Calculated properties

According to r2SCAN+rVV10, C6H14Cl2N2O2Zn (#2) has a field gradient Vzz (Zn) of -1.93 ×10²¹ V/m², a field gradient's asymmetry (Zn) of 0.89, a quadrupole coupling size (Zn) of 5.69 MHz and a highest NQR line (Zn) of 1.53 MHz.